formula  symmetry  method  energy above hull [meV/atom]  cohesive energy [eV/atom]  states at Fermi level [per eV per atom]  unenhanced Sommerfeld coefficient [mJ/(mol K²)]  density [g/cm³]  formation energy with spin-orbit coupling [eV/atom]
TaIr  P21/m  r2SCAN  1  8.19  0.57  2.66  19.29  -0.660